Simulation summary

[r2SCAN] Sn3Si2Ge (Imm2, #44): lowest optical phonon at the zone centre (negative if imaginary) = 64.40 cm⁻¹
[r2SCAN] LaIrSn (Pnma, #62): colour CIELAB (L*) = 72, colour CIELAB (a*) = 3, colour CIELAB (b*) = -2, colour CIELAB (C*) = 3